Computed values

Calculations on CoAl(110) on YSi(010) (CrB structure) with r2SCAN+rVV10 yield a reversible work per unit area to separate the interface into two free surfaces of 2.42 J/m^2, a work of adhesion Wad (at most 2γ_metal) of 2.42 J/m^2, an angle of contact of 96 ° and a separation between the metal and substrate slabs of 2.36 angstrom.
Calculations on the Ga2O3(100) (β-gallia type)–In(101) interface with r2SCAN+rVV10 (remark: this method failed a lab check: a work of adhesion's change between two substrates) yield a reversible work per unit area to separate the interface into two free surfaces of 0.410 J/m^2, a work of adhesion Wad (at most 2γ_metal) of 0.413 J/m^2 and an angle of contact of 102 °.